DFT results

Fe3CrO6 (space group I-4m2, #119) by r2SCAN+U -> E_f -1.8 eV per atom